First-principles data

Zr₂Pd₄HgAu [Cmmm] / rev-vdW-DF2 / unit cell volume (16 atoms): 276.2 Å³ / volume per atom: 17.26 Å³